formula  symmetry  case  functional  cleavage energy E$_{cl}$ [meV/Å^2]  isotropic surface stress f (tensile positive) [N/m]
palladium thiophosphate  P$\bar{3}$m1  (0001) facet, top layer S, then P  r2SCAN+rVV10  24.8  0.1